Computed values

| Crystal | Symmetry | Theory | Result |
|---|---|---|---|
| BaCaS2 | P6_3/mmc, hexagonal | r2SCAN+rVV10 | quadrupole coupling size (Ca) 0.558 MHz; highest NQR line (Ca) 0.119 MHz; field gradient Vzz (S) -0.35 ×10²¹ V/m²; field gradient's asymmetry (S) 0.00; quadrupole coupling size (S) 0.579 MHz; highest NQR line (S) 0.290 MHz |
| SrMn(PO4)2 | C2/m, monoclinic | r2SCAN+U | quadrupole coupling size (Mn) 25.5 MHz; highest NQR line (Mn) 7.63 MHz; field gradient Vzz (P) -2.73 ×10²¹ V/m²; field gradient's asymmetry (P) 0.09 |
| Y2MoCrC3 | Cm, monoclinic | r²SCAN | quadrupole coupling size (Cr) 4.74 MHz; highest NQR line (Cr) 2.51 MHz |
| BaSrAg2Zn2 | P-3m1 | r²SCAN | quadrupole coupling size (Sr) 9.78 MHz; highest NQR line (Sr) 1.63 MHz; field gradient Vzz (Ag) 8.31 ×10²¹ V/m²; field gradient's asymmetry (Ag) 0.00; field gradient Vzz (Zn) 6.44 ×10²¹ V/m²; field gradient's asymmetry (Zn) 0.00 |
| K8I3Br4Cl | R-3m, rhombohedral | r2SCAN+rVV10 | quadrupole coupling size (Cl) 1.71 MHz; highest NQR line (Cl) 0.853 MHz |
| KCaVCl6 | P-31c, trigonal | r2SCAN+U+rVV10 | quadrupole coupling size (Ca) 1.27 MHz; highest NQR line (Ca) 0.272 MHz; field gradient Vzz (V) 7.40 ×10²¹ V/m²; field gradient's asymmetry (V) 0.00; quadrupole coupling size (V) 9.31 MHz; highest NQR line (V) 1.99 MHz |
| Pt2InGa | P2_1/m, monoclinic | r²SCAN | quadrupole coupling size (Ga) 20.7 MHz; highest NQR line (Ga) 10.4 MHz |
| MgTi2Ir5B2 | P4/mbm | r²SCAN | quadrupole coupling size (B) 0.359 MHz; highest NQR line (B) 0.191 MHz |
| LiFe(SO4)(OH) | P21/c | r2SCAN+U | quadrupole coupling size (S) 1.73 MHz; highest NQR line (S) 0.911 MHz |
| La5GeS4 | I4/m, tetragonal | r2SCAN+rVV10 | quadrupole coupling size (S) 0.674 MHz; highest NQR line (S) 0.375 MHz |
| LaIn3Bi2 | C2/c | r2SCAN+rVV10 | quadrupole coupling size (Bi) 238 MHz; highest NQR line (Bi) 39.3 MHz |
| NbMnAl2 | P4/mmm, tetragonal | r²SCAN | quadrupole coupling size (Mn) 37.6 MHz; highest NQR line (Mn) 11.3 MHz; field gradient Vzz (Al) -1.92 ×10²¹ V/m²; field gradient's asymmetry (Al) 0.00; quadrupole coupling size (Al) 6.81 MHz; highest NQR line (Al) 2.04 MHz |
| CrCoP | P-62m | r²SCAN | quadrupole coupling size (Co) 23.5 MHz; highest NQR line (Co) 5.00 MHz |
| Sr2YNi2GaO7 | Ima2, orthorhombic | r2SCAN+U | quadrupole coupling size (Ga) 33.9 MHz; highest NQR line (Ga) 17.2 MHz |
| CrMn2Ru | P4/mmm, tetragonal | r²SCAN | quadrupole coupling size (Mn) 30.9 MHz; highest NQR line (Mn) 8.58 MHz; field gradient Vzz (Ru) -0.46 ×10²¹ V/m²; field gradient's asymmetry (Ru) 0.00; quadrupole coupling size (Ru) 5.06 MHz; highest NQR line (Ru) 1.52 MHz |
| La4BiSb2N2 | C2/m, monoclinic | r2SCAN+rVV10 | quadrupole coupling size (Sb) 251 MHz; highest NQR line (Sb) 71.9 MHz; field gradient Vzz (N) -1.30 ×10²¹ V/m²; field gradient's asymmetry (N) 0.40; quadrupole coupling size (N) 0.641 MHz; highest NQR line (N) 0.545 MHz |
| C12H8ClNO5S | P-1, triclinic | r2SCAN+rVV10 | quadrupole coupling size (S) 13.4 MHz; highest NQR line (S) 6.71 MHz; field gradient Vzz (Cl) 35.7 ×10²¹ V/m²; field gradient's asymmetry (Cl) 0.14; quadrupole coupling size (Cl) 70.6 MHz; highest NQR line (Cl) 35.4 MHz |
| La2NiRu | P2_1/m, monoclinic | r²SCAN | quadrupole coupling size (Ru) 66.6 MHz; highest NQR line (Ru) 18.0 MHz |
| Y3Ni2Ru | P4/mmm, tetragonal | r²SCAN | quadrupole coupling size (Ru) 41.2 MHz; highest NQR line (Ru) 12.3 MHz |
| Sc2MgZn3 | P-3m1 | r²SCAN | quadrupole coupling size (Mg) 2.98 MHz; highest NQR line (Mg) 0.895 MHz |
| La2Pd6As | C2/m, monoclinic | r²SCAN | quadrupole coupling size (As) 19.4 MHz; highest NQR line (As) 9.80 MHz |
| BaGeTeO6 | P-6c2 | r²SCAN | quadrupole coupling size (O) 6.26 MHz; highest NQR line (O) 1.71 MHz |
| Hf2TaRu5B2 | P4/mbm, tetragonal | r²SCAN | quadrupole coupling size (Ta) 203 MHz; highest NQR line (Ta) 43.5 MHz; field gradient Vzz (B) 0.03 ×10²¹ V/m² |
| MoNi | P21/m | r²SCAN | quadrupole coupling size (Ni) 2.42 MHz; highest NQR line (Ni) 1.38 MHz |
| RbSr(CO3)F | P-6m2, hexagonal | r²SCAN | quadrupole coupling size (O) 6.94 MHz; highest NQR line (O) 1.86 MHz; field gradient Vzz (F) -0.174 ×10²¹ V/m²; field gradient's asymmetry (F) 0.00 |
| Pt3Ga2Bi | Cmcm, orthorhombic | r²SCAN | quadrupole coupling size (Bi) 113 MHz; highest NQR line (Bi) 18.0 MHz |
| Sr2Ni3PdGe4 | P-4m2, tetragonal | r²SCAN | quadrupole coupling size (Pd) 79.5 MHz; highest NQR line (Pd) 23.9 MHz |
| CaAl6(SO4)4(OH)12 | R-3m | r2SCAN+rVV10 | quadrupole coupling size (Al) 9.00 MHz; highest NQR line (Al) 2.70 MHz |
| CaAu2Ga | P6_3/mmc, hexagonal | r²SCAN | quadrupole coupling size (Ga) 39.8 MHz; highest NQR line (Ga) 19.9 MHz |
| Ba2CuAu6Si | R-3m, rhombohedral | r²SCAN | quadrupole coupling size (Cu) 15.8 MHz; highest NQR line (Cu) 7.90 MHz; field gradient Vzz (Si) 1.56 ×10²¹ V/m²; field gradient's asymmetry (Si) 0.02 |
| Y2FeAlO6 | P2_1/c, monoclinic | r2SCAN+U | quadrupole coupling size (Al) 1.94 MHz; highest NQR line (Al) 0.569 MHz |
| LiMnVF6 | P321, trigonal | r2SCAN+U | quadrupole coupling size (V) 11.1 MHz; highest NQR line (V) 2.31 MHz |